Calculations on TlCuMnCl6 (C2) with r2SCAN+U+rVV10 yield a formation energy relative to the convex hull of 81 meV per atom, a density of 3.77 g cm⁻³ and an E_form (SOC) of -1.024 eV/atom.
Calculations on tetragonal HfTiGe2O8 (I-4) with r2SCAN+D3(BJ)-ATM yield a computed Eg^dir of 3.059 eV.
Calculations on free holes in tetragonal CsBa2Nb3O10 (P4/mmm) with HSE06 with spin–orbit coupling yield a Seebeck coefficient (1e+18 cm⁻³ doping, 900 K) of 754 μV/K, a Seebeck coefficient (1e+19 cm⁻³ doping, 900 K) of 555 μV/K, a Seebeck coefficient (1e+20 cm⁻³ doping, 900 K) of 359 μV/K and a Seebeck coefficient (1e+21 cm⁻³ doping, 900 K) of 180 μV/K.
Calculations on hexagonal CoAl2 (P-62m) with r²SCAN yield a bare plasma frequency ωpl of 3.99 eV, a √⟨v_F²⟩ of 5.03 ×10⁵ m/s, a ρ0 × λ of 17.3 ×10⁻¹⁶ Ω m², a minimum plasma frequency of 3.09 eV, an ωp,max of 4.38 eV and a resistivity × MFP along the best axis of 15.2 ×10⁻¹⁶ Ω m².